Simulation summary

Calculations on Pd$_8$As [#139] with DFT (r2SCAN) (remark: elastically unstable) yield a density of 11.4 g/cm³.
Calculations on CrMnB$_4$ [#191] (2 + 2 superlattice) with DFT (LDA) (remark: doubtful) yield an elastic constant C44 of 179.1 GPa, a magnetocrystalline anisotropy (positive for an easy axis) of -0.034 meV/atom, a magnetocrystalline anisotropy per volume (positive for an easy axis) of -0.755 MJ/m³, an orbital moment of the most magnetic element of -0.002 μB, a Poisson's ratio (Hill average) of 0.238 and a longitudinal speed of sound in a polycrystal of 9.817 km/s.
With r2SCAN+rVV10, we obtain for amorphous Sb30Te70 (remark: a learned potential made the glass) a harmonic heat capacity (500 K) of 0.197 J/(g K) and a harmonic heat capacity (600 K) of 0.197 J/(g K).
Calculations on SnAgSc$_2$ [#123] with DFT (r2SCAN) yield a field gradient Vzz (Sc) of 1.61 ×10²¹ V/m², a field gradient's asymmetry (Sc) of 0.94, a quadrupole coupling size (Sc) of 8.54 MHz, a highest NQR line (Sc) of 1.66 MHz, a field gradient Vzz (Ag) of -3.83 ×10²¹ V/m² and a field gradient's asymmetry (Ag) of 0.00.
With r2SCAN+rVV10, we obtain for Fd-3m MgAl2O4(110) on P-4m2 AlInAs2(112) [zincblende (110)] a work of separation of 1.39 J/m², a shortest distance across of 1.80 Å and an interface dipole of -0.549 eV.
Calculations on LaCuSeTe [R-3m] with r2SCANh yield a calculated band gap of 1.50 eV.
Calculations on Pu$_3$AlRb$_2$O$_{12}$ [#166] with DFT (r2SCAN) yield a nearest neighbours (Al–O) of 1.89 Å, a nearest neighbours (Pu–O) of 1.90 Å and a nearest neighbours (Rb–O) of 3.22 Å.
With DFT (r2SCAN), we obtain for Ni12Al4C [P4/mmm] an elastic constant (C11) of 336 GPa, an elastic constant (C12) of 123 GPa, an elastic constant (C13) of 164 GPa, an elastic constant (C33) of 252 GPa, an elastic constant (C44) of 115 GPa and an elastic constant (C66) of 96.4 GPa.
With DFT (r2SCAN), we obtain for HfSbH [#187] a mean Bader charge (Hf) of 1.69 e, a mean Bader charge (Sb) of -1.10 e and a mean Bader charge (H) of -0.59 e.
With PET-OMat-S (machine-learned potential), we obtain for Sn$_2$Ge$_5$Si [#156] a volume of 26.5 Å³/atom.
Calculations on C$_{12}$H$_{24}$Br$_2$N$_6$S$_3$Zn [#146] with r2SCAN+rVV10 yield an electron mass (in the ab plane) of 8.2 m_e and an electron mass (along c) of 4.3 m_e.
Calculations on ZnRb$_4$Sb$_2$ [#166] with r2SCAN+rVV10 yield an elastic constant (C11) of 22.1 GPa, an elastic constant (C12) of 8.5 GPa, an elastic constant (C13) of 6.1 GPa, an elastic constant (C33) of 33.4 GPa, an elastic constant (C44) of 2.5 GPa and an elastic constant (C14) of 0.8 GPa.
With r2SCAN+rVV10, we obtain for Pb$_2$LiBr$_6$ [#58] a field gradient Vzz (Li) of -0.03 ×10²¹ V/m², a field gradient Vzz (Pb) of 3.24 ×10²¹ V/m² and a field gradient's asymmetry (Pb) of 0.39.
Calculations on Fe$_2$TiHf [#123] with DFT (r2SCAN) yield a unscreened plasma energy of free electrons of 3.37 eV, a lowest plasmon of 16.38 eV, a sunlight absorbed by an opaque piece of 46 %, a daylight through a 10 nm film of 13 %, a width of hyperbolic range of 0.00 eV and a mean interband ε2 from 800 to 2500 nm of 21.
Calculations on the point defect Cu$_{As}$ (6-fold site) in As$_2$Se$_3$ [#12] (1 in 12) with DFT (LDA) yield a calculated widest gap near the Fermi level of 0.545 eV and a calculated gap between filled and empty levels of 0.000 eV. In experiments on undoped As2Se3 (amorphous), the optical gap is 1.8 eV (approximate).
Calculations on GaCuAgF$_6$ [#15] with r2SCAN and HSE06 yield an electronic permittivity of 2.28, an ionic permittivity of 4.21, a refractive index of 1.51, a birefringence of 0.055, a reflectance below the gap of 0.041 and an electronic polarisability of 8.75 Å³ per formula unit.